{"formula": "FeCo", "sg": "Fd-3m, No. 227", "xc": "GGA-PBEsol", "volume of the conventional unit cell (32 atoms) [Å³]": 338.2}
{"formula": "zinc-blende InN", "xc": "GGA-PBE", "conventional cell volume (8 atoms) [Å³]": 127.9}
{"formula": "PbTh", "sg": "P4/mmm, No. 123", "xc": "r²SCAN+SOC", "unit cell volume (2 atoms) [Å³]": 59.92, "volume per atom [Å³]": 29.96}
{"formula": "Al2PtSr", "sg": "R3m, No. 160", "xc": "MS2", "volume of the conventional unit cell (hexagonal axes) [Å³]": 280.4, "number of atoms in the cell": 12, "volume per atom [Å³]": 23.37}
{"formula": "ZnTm2BaO5", "sg": "Pnma, No. 62", "xc": "HSE06+D3", "unit cell volume [Å³]": 464.8, "number of formula units Z": 4}
{"formula": "Zn3Cd2S3Se2", "sg": "R3m, No. 160", "xc": "HISS+SOC", "conventional cell volume (hexagonal axes) [Å³]": 686.9, "number of formula units Z": 3, "volume per atom [Å³]": 22.90}
{"formula": "CuNi2Ta", "sg": "Pmmn, No. 59", "xc": "r²SCAN", "conventional cell volume [Å³]": 98.48, "number of formula units Z": 2}
{"formula": "SnFeNb", "sg": "P-62m, No. 189", "xc": "r²SCAN", "cell volume V (Z = 3) [Å³]": 150.6, "volume per atom [Å³]": 16.73}